According to r²SCAN + SOC, Co2HfIn in P4/mmm has a magnetocrystalline anisotropy coefficient of -1.10 MJ/m³ and a magnetic anisotropy energy (MAE) of -0.22 meV per magnetic atom.
According to DFT (r2SCAN), BiSc8S4 in I4/m has an absorption cross section per unit volume of a small sphere in water from 400 to 700 nm of 23 μm²/μm³ and an absorption cross section per unit volume of a small sphere in water from 700 to 1350 nm of 6.8 μm²/μm³.
At the GW (G0W0 from r²SCAN) level, Sr2AlNbO6 in Fm-3m shows a calculated Eg of 5.10 eV.
At the DFT (r2SCAN) level, a VPt2 contact on InGaAs2(001) shows an interfacial energy of 0.98 J m⁻².
According to r²SCAN+rVV10, C12H15CuN3O5 in P-1 has an energy above hull (E_hull) of 187 meV atom⁻¹, an E_coh per atom of 4.80 eV per atom and a theoretical density of 1.57 g/cm³.
According to DFT (r2SCAN), V12Pt3Ga in Pmmm has a principal component of the electric field gradient at the gallium site of 0.73 ×10²¹ V/m², an asymmetry parameter of the electric field gradient at Ga of 0.37, an absolute value of the nuclear quadrupole coupling constant of gallium of 3.00 MHz and a maximum gallium nuclear quadrupole resonance (NQR) frequency of 1.53 MHz.
At the r²SCAN+U level, NaNiFeF6 in P-31c shows an electron effective mass mn* (density of states) of 35 m_e, an effective density of states in the conduction band at 300 K of 5.2e+21 cm^-3, an energy offset of the next same-spin conduction band of 0.01 eV and a splitting between the top valence band and the next same-spin band of 0.00 eV.
According to DFT (r2SCAN), Ac2ReO5 in I4/m has a CBM effective mass of 8.30 m_e.
At the r²SCAN+rVV10 with HSE06 band edges level, a Sn_Cd center in stannite Ag2CdSnS4 (remark: further charges may be stable) shows a charge-state transition level (2+/0) referenced to the VBM of 0.62 eV and a charge-state transition level (2+/0) under the CBM of 0.69 eV.
At the DFT (r2SCAN) level, TiFe6Ge6 in P6/mmm shows a vibrational free energy F_vib at T = 50 K of 36 meV atom⁻¹, a vibrational free energy F_vib at T = 100 K of 34 meV atom⁻¹, a vibrational free energy F_vib at T = 200 K of 20 meV atom⁻¹, a vibrational free energy F_vib at T = 298 K of -5 meV atom⁻¹, a vibrational free energy F_vib at T = 600 K of -124 meV atom⁻¹ and a vibrational free energy F_vib at T = 1000 K of -341 meV atom⁻¹.
According to DFT (r2SCAN), Sc4MnCu3 in Pmmm has an atomic volume of 17.7 Å3/atom.
At the r²SCAN+U level, Ti2TcO6 in P-421m shows a bulk modulus B0 of 239 GPa.
According to r²SCAN+U shifted to the HSE06 gap, Rb2CoNpO6 in I4/mmm has a refractive index extrapolated to infinite wavelength of 2.26, an electronic contribution to the dielectric constant of 5.13, a n(589 nm) of 2.50, an optical birefringence (λ → ∞) of 0.455, a refractive-index anisotropy at 589 nm of 0.704 and a direct absorption onset at α = 1 μm⁻¹ of 2.76 eV.
At the PBEsol+DMFT at 600 K with a fixed double counting level, Hf2Mn3Co in P63/mmc (double counting: fixed, bands: pbesol, kelvin: 600) shows a magnetic-ion contribution to the states at the poorer edge of the DMFT gap (0 if there is no gap or a wide band sets it) of 0.00 %.
According to r²SCAN shifted to the HSE06 gap, CaSiF6·2H2O in P21/c has a n(589 nm) at 10° from the a axis of 1.42, an index of refraction for b-polarized light (589 nm) of 1.42 and a n at 589 nm along the indicatrix axis 11° from the crystallographic c axis of 1.43.
At the TPSS level, Mg2PdNi in P4/mmm shows a near-Fermi-level density of states (DOS, window half-width ≈ 0.2 eV) of 0.359 states/eV per atom.